{"compound": "tetragonal Pt4Pd4W", "space_group": "#139", "method": "DFT-r2SCAN", "absorption of a small sphere in water (400 to 700 nm) [μm²/μm³]": 8.5, "absorption of a small sphere in water (700 to 1350 nm) [μm²/μm³]": 2.6}
{"compound": "monoclinic AgZr2Sc", "space_group": "#8", "method": "DFT-r2SCAN", "absorption of a small sphere in water (400 to 700 nm) [μm²/μm³]": 15, "absorption of a small sphere in water (700 to 1350 nm) [μm²/μm³]": 4.3}
{"compound": "monoclinic Re3Nd2B6", "space_group": "#15", "method": "DFT-r2SCAN", "absorption of a small sphere in water (400 to 700 nm) [μm²/μm³]": 11, "absorption of a small sphere in water (700 to 1350 nm) [μm²/μm³]": 4.5}
{"compound": "tetragonal Al9Pd2La", "space_group": "#141", "method": "DFT-r2SCAN", "absorption of a small sphere in water (400 to 700 nm) [μm²/μm³]": 12, "absorption of a small sphere in water (700 to 1350 nm) [μm²/μm³]": 3.1}
{"compound": "CeRuAsO", "space_group": "P4/nmm", "method": "DFT-r2SCAN", "absorption of a small sphere in water (400 to 700 nm) [μm²/μm³]": 17, "absorption of a small sphere in water (700 to 1350 nm) [μm²/μm³]": 5.2}
{"compound": "Ir6Zn5Sn", "space_group": "Immm", "method": "DFT-r2SCAN", "absorption of a small sphere in water (400 to 700 nm) [μm²/μm³]": 18, "absorption of a small sphere in water (700 to 1350 nm) [μm²/μm³]": 8.7}
{"compound": "tetragonal Ga2InY2", "space_group": "#127", "method": "DFT-r2SCAN", "absorption of a small sphere in water (400 to 700 nm) [μm²/μm³]": 14, "absorption of a small sphere in water (700 to 1350 nm) [μm²/μm³]": 5.6}
{"compound": "hexagonal Pd6BaAs4", "space_group": "#187", "method": "DFT-r2SCAN", "absorption of a small sphere in water (400 to 700 nm) [μm²/μm³]": 22, "absorption of a small sphere in water (700 to 1350 nm) [μm²/μm³]": 6.2}
{"compound": "RhZnAl4", "space_group": "I41/amd", "method": "DFT-r2SCAN", "absorption of a small sphere in water (400 to 700 nm) [μm²/μm³]": 22, "absorption of a small sphere in water (700 to 1350 nm) [μm²/μm³]": 2.4}
{"compound": "cubic IrNiNbMg", "space_group": "#216", "method": "DFT-r2SCAN", "absorption of a small sphere in water (400 to 700 nm) [μm²/μm³]": 9.8, "absorption of a small sphere in water (700 to 1350 nm) [μm²/μm³]": 4.3}
{"compound": "tetragonal Sn2Ag2Y", "space_group": "#139", "method": "DFT-r2SCAN", "absorption of a small sphere in water (400 to 700 nm) [μm²/μm³]": 17, "absorption of a small sphere in water (700 to 1350 nm) [μm²/μm³]": 6.0}
{"compound": "tetragonal Mn2TiC", "space_group": "#129", "method": "DFT-r2SCAN", "absorption of a small sphere in water (400 to 700 nm) [μm²/μm³]": 12, "absorption of a small sphere in water (700 to 1350 nm) [μm²/μm³]": 5.5}
{"compound": "hexagonal CuSc6Se2", "space_group": "#189", "method": "DFT-r2SCAN", "absorption of a small sphere in water (400 to 700 nm) [μm²/μm³]": 21, "absorption of a small sphere in water (700 to 1350 nm) [μm²/μm³]": 5.9}
{"compound": "cubic Zn4MoHf", "space_group": "#216", "method": "DFT-r2SCAN", "absorption of a small sphere in water (400 to 700 nm) [μm²/μm³]": 11, "absorption of a small sphere in water (700 to 1350 nm) [μm²/μm³]": 5.4}
{"compound": "tetragonal Zr3Si", "space_group": "#139", "method": "DFT-r2SCAN", "absorption of a small sphere in water (400 to 700 nm) [μm²/μm³]": 14, "absorption of a small sphere in water (700 to 1350 nm) [μm²/μm³]": 4.6}
{"compound": "orthorhombic NiLa2N3", "space_group": "#71", "method": "DFT-r2SCAN", "absorption of a small sphere in water (400 to 700 nm) [μm²/μm³]": 13, "absorption of a small sphere in water (700 to 1350 nm) [μm²/μm³]": 6.1}
{"compound": "tetragonal Sn4Rh3NiSr2", "space_group": "#115", "method": "DFT-r2SCAN", "absorption of a small sphere in water (400 to 700 nm) [μm²/μm³]": 31, "absorption of a small sphere in water (700 to 1350 nm) [μm²/μm³]": 6.1}
{"compound": "LaAuAs", "space_group": "P63/mmc", "method": "DFT-r2SCAN", "absorption of a small sphere in water (400 to 700 nm) [μm²/μm³]": 13, "absorption of a small sphere in water (700 to 1350 nm) [μm²/μm³]": 3.7}
{"compound": "cubic Sn2Sr6NS", "space_group": "#225", "method": "r2SCAN+rVV10", "absorption of a small sphere in water (400 to 700 nm) [μm²/μm³]": 8.5, "absorption of a small sphere in water (700 to 1350 nm) [μm²/μm³]": 4.4}
{"compound": "cubic CuZr", "space_group": "#221", "method": "DFT-r2SCAN", "absorption of a small sphere in water (400 to 700 nm) [μm²/μm³]": 21, "absorption of a small sphere in water (700 to 1350 nm) [μm²/μm³]": 6.1}
{"compound": "tetragonal Rh2MoTi3", "space_group": "#123", "method": "DFT-r2SCAN", "absorption of a small sphere in water (400 to 700 nm) [μm²/μm³]": 11, "absorption of a small sphere in water (700 to 1350 nm) [μm²/μm³]": 3.5}
{"compound": "monoclinic Ga2Au4Cu3", "space_group": "#12", "method": "DFT-r2SCAN", "absorption of a small sphere in water (400 to 700 nm) [μm²/μm³]": 24, "absorption of a small sphere in water (700 to 1350 nm) [μm²/μm³]": 2.3}
{"compound": "Ti2W2Rh", "space_group": "I4/mmm", "method": "DFT-r2SCAN", "absorption of a small sphere in water (400 to 700 nm) [μm²/μm³]": 10, "absorption of a small sphere in water (700 to 1350 nm) [μm²/μm³]": 3.2}
{"compound": "monoclinic ZnAg3Mg", "space_group": "#15", "method": "DFT-r2SCAN", "absorption of a small sphere in water (400 to 700 nm) [μm²/μm³]": 20, "absorption of a small sphere in water (700 to 1350 nm) [μm²/μm³]": 1.3}
{"compound": "tetragonal Ni2YSi3", "space_group": "#139", "method": "DFT-r2SCAN", "absorption of a small sphere in water (400 to 700 nm) [μm²/μm³]": 15, "absorption of a small sphere in water (700 to 1350 nm) [μm²/μm³]": 7.6}
{"compound": "CuZnAl2", "space_group": "R-3m", "method": "DFT-r2SCAN", "absorption of a small sphere in water (400 to 700 nm) [μm²/μm³]": 8.1, "absorption of a small sphere in water (700 to 1350 nm) [μm²/μm³]": 1.9}